DFT results

Compound & Symmetry & Method & Result \\
\hline
CaHg₄F₁₀ & R3̄m, no. 166 & r²SCAN+rVV10 & cell volume (hexagonal axes, Z = 3) 625.1 Å³; volume per atom 13.89 Å³ \\
rock salt LiCl & Fm3̄m, no. 225 & PBE+D4 & cell volume 132.9 Å³; number of atoms in the cell 8 \\
PbSiF₆ & P2/c, no. 13 & r²SCAN+rVV10 & cell volume (Z = 2) 191.4 Å³ \\
AgSbH6 & I4/mmm & PET-OMat-S (machine-learned potential) & cell volume (16 atoms) 210.4 Å³ \\
MnSn₂S₄ & Imma, no. 74 & r2SCAN & cell volume (Z = 4) 628.6 Å³; volume per atom 22.45 Å³ \\
SrCoO₃ & Cmcm, no. 63 & r2SCAN & cell volume (20 atoms) 217.8 Å³ \\
V₁₁Cu & Immm, no. 71 & r2SCAN & cell volume (Z = 2) 314.6 Å³ \\
Li3PSe4 & I-42m & PBE & cell volume (Z = 2) 376.9 Å³; volume per atom 23.55 Å³ \\